DFT results

monoclinic intermetallic La5Ga5Al2 (space group #12)
functional: DFT-r2SCAN
energy above hull: 84 meV/atom
cohesive energy: 4.03 eV/atom
states at Fermi level: 0.58 per eV per atom
unenhanced Sommerfeld coefficient: 16.3 mJ/(mol K²)
density: 5.81 g/cm³

SnPtTe4 (space group Imma)
functional: DFT-r2SCAN
lowest optical phonon at the zone centre (negative if imaginary): 38.75 cm⁻¹
mean linear thermal expansion coefficient at 300 K: 6.180 10⁻⁶/K
mean Grüneisen parameter at 300 K: 0.433
heat capacity at constant pressure at 300 K: 147.00 J/(mol K)
entropy at 298.15 K: 261.42 J/(mol K)

LaMn2P2 (space group I4/mmm)
functional: DFT-r2SCAN
energy above hull: 9 meV/atom
cohesive energy: 4.48 eV/atom
states at Fermi level: 0.45 per eV per atom
unenhanced Sommerfeld coefficient: 5.25 mJ/(mol K²)
density: 5.57 g/cm³

Ca2CrRhO6 (space group P21/c)
functional: r2SCAN+U
energy above hull: 43 meV/atom
states at Fermi level: 0.38 per eV per atom
unenhanced Sommerfeld coefficient: 8.9 mJ/(mol K²)
density: 5.04 g/cm³

hexagonal V2CO (space group #194), sheared by +1.2% between the [0001] and [1-100] axes
functional: PBEsol+DMFT
electronic heat capacity coefficient γ: 6.084 mJ/(mol K²)

intermetallic Pt2NiCu3, slab cut parallel to the (001) plane, around 11 Å in thickness, indices relative to the ordered structure's axes
functional: PBEsol+DMFT
electronic heat capacity coefficient γ: 21.708 mJ/(mol K²)

tetragonal intermetallic MnFe4Al3 (space group #123), +2% [001] uniaxial strain
functional: PBEsol+DMFT
electronic heat capacity coefficient γ: 58.720 mJ/(mol K²)

orthorhombic tantalum tungsten molybdenum silicide (TaWMoSi6) (space group #42)
functional: PBEsol+DMFT
electronic heat capacity coefficient γ: 6.102 mJ/(mol K²)